ScNi3B2 (P6/mmm) was studied in r2SCAN+rVV10, where its DOS near EF (about ±0.4 eV) equals 0.533 states/eV per atom.
NbSSe (P-3m1) (periodic 2/2 multilayer) was studied in OFR2, where its DOS near EF (about ±0.4 eV) equals 0.555 states/eV per atom.
AlC6Si5Ti12 (P-62m) was studied in OFR2, where its DOS near EF (about ±0.4 eV) equals 0.383 states/eV per atom.
AgAuBa2Pb12 (I4/mmm) was studied in LDA, where its DOS near EF (about ±0.4 eV) equals 0.403 states/eV per atom.
The neutral Vac_Fe defect (site 1 of 2) in Co8Fe3Ga5 (R-3m) (48 atoms per supercell) was studied in PBEsol, where its DOS near EF (about ±0.4 eV) equals 0.610 states/eV per atom, its spin polarisation near the Fermi level equals -5.14 %, its total spin moment ms of the cell equals 38.36 Bohr magnetons and its highest spin moment of any atom equals 2.735 Bohr magnetons.
BaCaIr4Sr2 (Pm) (periodic 1/1 multilayer) was studied in r2SCAN, where its DOS near EF (about ±0.4 eV) equals 0.505 states/eV per atom.
Within r2SCAN, Pd4TiV (C2/m) is found to have a DOS near EF (about ±0.4 eV) of 0.805 states/eV per atom and an alloy formation enthalpy from the Immm parent compounds VPd2 and TiPd2 of 16.00 meV atom⁻¹.
Within HSE06, the Nb_Sn defect in CoSn2 (I4/mcm) (on 1 of 16 sublattice sites) is found to have a DOS near EF (about ±0.4 eV) of 0.350 states/eV per atom.